First-principles data

At the hybrid DFT (HSE06) level, tetragonal GdLa$_2$O$_4$Cl (P4/mmm, no. 123) shows a conventional cell volume (Z = 1) of 150.0 Å³.

According to DFT (PBEsol), hexagonal perovskite RbCoCl3 (P63/mmc) has a conventional cell volume of 238.5 Å³ and a number of atoms in the cell of 10.

According to DFT (r2SCAN), rhombohedral KCd$_2$Hg$_2$As$_3$ (R$\bar{3}$m, no. 166) has a conventional cell volume (hexagonal axes) of 648.5 Å³, a number of formula units Z of 3 and a volume per atom of 27.02 Å³.

According to OFR2, D022 tantalum trialuminide (I4/mmm, no. 139) has a conventional cell volume (Z = 2) of 124.1 Å³.

According to PET-MAD-S 1.6 (machine-learned potential), Zn2Ag2Al (I4/mmm) has a conventional cell volume (10 atoms) of 158.2 Å³.

According to DFT (PBEsol), trigonal CaMgRu$_2$O$_6$ (P312, no. 149) (remark: not the ground state) has a conventional cell volume (Z = 1) of 119.8 Å³ and a volume per atom of 11.98 Å³.

At the DFT-LDA level, cubic yttrium(III) phosphide (YP) (Fm$\bar{3}$m, no. 225) shows a conventional cell volume of 171.6 Å³ and a number of formula units Z of 4.

According to PET-OMat-S (machine-learned potential), Sc5Ta4S (I4/mmm) has a conventional cell volume (Z = 2) of 422.4 Å³.

At the DFT (PBEsol) level, Cs3BrI2 (P4/mmm) shows a conventional cell volume of 260.2 Å³, a number of atoms in the cell of 6 and a volume per atom of 43.36 Å³.

At the hybrid DFT (HSE06) level, Ti2AlO (P63/mmc) shows a conventional cell volume (8 atoms) of 101.1 Å³.

At the r2SCAN+D3(BJ) level, monoclinic ordered Sc$_2$S$_2$Te$_{0.5}$Se$_{0.5}$ (C2/m, no. 12) shows a conventional cell volume of 468.6 Å³ and a number of atoms in the cell of 20.

At the hybrid DFT (HSE06) level, monoclinic Sc$_4$Pd$_3$Au (Pm, no. 6) shows a conventional cell volume of 152.6 Å³ and a number of atoms in the cell of 8.

According to DFT (PBEsol), monoclinic AlIn$_2$Te$_2$S$_2$ (Cm, no. 8) has a conventional cell volume of 344.0 Å³ and a number of formula units Z of 2.

According to DFT (r2SCAN), trigonal AgNiIn$_2$ (P3m1, no. 156) has a conventional cell volume of 76.73 Å³ and a number of atoms in the cell of 4.

At the hybrid DFT (HSE06) level, rhombohedral CdGa$_4$Bi$_4$S (R3m, no. 160) shows a conventional cell volume (hexagonal axes, 30 atoms) of 923.8 Å³ and a volume per atom of 30.79 Å³.

According to DFT (PBE), LiNbSe3 (P4mm) (remark: doubtful: it relaxed to a cell whose proportions differ from the given one's by over 8%) has a conventional cell volume of 163.1 Å³ and a number of atoms in the cell of 5.

At the DFT (r2SCAN) level, Pt3B (P63/mcm) shows a conventional cell volume of 217.3 Å³ and a number of formula units Z of 4.

At the DFT (PBEsol) level, Fr2GeO3 (Cmce) shows a conventional cell volume (Z = 8) of 1094 Å³.

At the hybrid DFT (HSE06) level, ScZrNi4Ga2 (P-6m2) shows a conventional cell volume of 114.9 Å³, a number of formula units Z of 1 and a volume per atom of 14.37 Å³.

At the BEEF-vdW level, InVO4 (Cmcm) shows a conventional cell volume (24 atoms) of 342.5 Å³.

At the r2SCAN+U+rVV10 level, triclinic CuNi$_2$Br$_6$ (P$\bar{1}$, no. 2) shows a conventional cell volume of 215.8 Å³ and a number of formula units Z of 1.

At the PET-OMAD-S (machine-learned potential) level, monoclinic ordered In$_{0.625}$Ga$_{0.25}$Al$_{0.125}$P (Pm, no. 6) shows a conventional cell volume of 374.4 Å³ and a number of atoms in the cell of 16.

At the DFT (PBEsol) level, rhombohedral Ta$_9$C$_5$ (R$\bar{3}$m, no. 166) shows a conventional cell volume (hexagonal axes, 84 atoms) of 1112 Å³.

At the rev-vdW-DF2 level, orthorhombic GePtS$_2$Se$_2$ (Imm2, no. 44) shows a conventional cell volume of 523.8 Å³ and a number of atoms in the cell of 24.